Li2PbNpO6 (R3) by r²SCAN → NN Li–O separation 1.97 Å, NN Np–O separation 2.06 Å, NN Pb–O separation 2.15 Å
Ag₄Ge₂Te₅ (R-3m) by r2SCAN+rVV10 → reflectivity (450 nm) 61 %, reflectivity (550 nm) 58 %, reflectivity (633 nm) 52 %, reflectivity (650 nm) 51 %
V₂GaC (P6₃/mmc) by r²SCAN → average linear CTE at 1000 K 9.2 ppm/K, average linear CTE at 1300 K 9.4 ppm/K
TaMn₃Pt₁₂ (P4/mmm) by r²SCAN → mean Bader basin volume V_Bader of Ta 11.4 Å³, mean Bader basin volume V_Bader of Mn 9.7 Å³, mean Bader basin volume V_Bader of Pt 16.8 Å³
TlCuScBr6 (C2) by r2SCAN+rVV10 → electron DOS effective mass 10 m_0, effective DOS Nc (T = 300 K) 8e+20 cm^-3, separation between the lowest conduction band and the next one of the same spin 2.26 eV, effective mass (holes) 1.9 m_0, hole DOS effective mass 2.8 m_0, valence band effective density of states Nv at room temperature 1.2e+20 cm^-3
Mg₅PtAu₄ (P4/mmm) by r²SCAN → partial DOS of Pt 5d states at EF per eV and Pt atom 0.25, partial DOS of Au 5d states at EF per eV and Au atom 0.046
La₃Pd₂₀Si₆ (Fm-3m) by r²SCAN → heat of formation -0.81 eV atom⁻¹
InNb₃(PO₄)₆ (R3) by r²SCAN → Vzz at the In nucleus 1.05 ×10²¹ V/m², indium electric field gradient (EFG) asymmetry parameter 0.00, absolute value of the nuclear quadrupole coupling constant of indium 19.6 MHz, highest In NQR frequency 3.27 MHz
CaErIr₂ (P4/mmm), (100) slab by r²SCAN → specific surface energy 1.57 J/m^2
Al₂TeSe₂ (I4₁md) by r2SCAN+rVV10 → cell volume per atom 28.2 Å^3/atom
K2Au2NpSe4 (C2/m) by r2SCAN+rVV10 → E_hull 38 meV/atom, crystal binding energy relative to isolated atoms 3.87 eV atom⁻¹, mass density 7.32 g/cm^3, formation energy with SOC -1.059 eV atom⁻¹
Sc₂CO (C2/c) by r²SCAN → cell volume per atom 11.9 Å^3/atom
Co₂TiSi₂ (I4/mmm), cell parameters taken from Co₂HfSi₂ by PBEsol+DMFT → calculated band gap Eg 0.00 eV
SnHfGe₂O₇ (C2), Ga substitutional on Ge (Ga_Ge), doped with 25% gallium by HSE06 → unit-cell parameter a 7.144 Å, cell length b 8.636 Å, c-axis lattice parameter 4.917 Å, mean dopant-site bond length (CN = 4) 1.868 Å, ΔV_atom/V_atom -1.359 %
GdCdGa (P31m), Al substitutional on Ga (Al_Ga) (next to 6 Cd and 3 Gd), 1/9 substitution by r²SCAN → DOS within ~0.4 eV of EF 0.279 states/eV per atom, DOS spin polarization near EF 14.35 %, total spin magnetic moment of the cell 63.82 Bohr magnetons, highest spin magnetic moment among all atomic sites 7.130 Bohr magnetons
SrMg₈Pd₄ (I4/mmm) by r²SCAN → heat of formation -0.46 eV atom⁻¹
ThTe(110)/V₂Se₉(110) interface by r2SCAN+rVV10 → shortest interatomic distance across the interface 2.69 Å, interface dipole potential step ΔV -2.11 eV
Ba2GaN (Pnma) by r2SCAN+rVV10 → lightness (L*) 61, a* value -1, yellowness (b*) -2, chroma in the CIE L*a*b* colour space 2
Sn₃CoNi₁₂ (P4/mmm) by PBEsol+DMFT → calculated band gap Eg 0.00 eV
ErZnGa (P63mc) by r²SCAN → shear modulus μ 68 GPa, modulus of elasticity in tension 161 GPa
Sc₂PtSn (P4/mmm) by r²SCAN → calculated band gap in the presence of spin-orbit coupling 0.00 eV
ScCoZn₁₁ (C2/m) by r²SCAN → g(EF) 0.37 per eV per atom
MnCr₂Se₆ (C2/m) by r2SCAN+rVV10 → Vzz at the Mn nucleus 0.14 ×10²¹ V/m², manganese electric field gradient (EFG) asymmetry parameter 0.49, absolute value of the nuclear quadrupole coupling constant of manganese 1.12 MHz, highest Mn NQR frequency 0.323 MHz, Vzz at the Cr nucleus -0.54 ×10²¹ V/m², chromium electric field gradient (EFG) asymmetry parameter 0.31
Tl₂UO₂S₂ (C2/m) by r2SCAN shifted to the HSE06 gap + spin-orbit coupling → static refractive index n(0) 2.51, high-frequency dielectric constant 6.30, n at 589 nm 2.89, Δn (long-wavelength limit) 0.155, optical anisotropy Δn (589 nm) 0.373, direct absorption onset at α = 1 μm⁻¹ 2.05 eV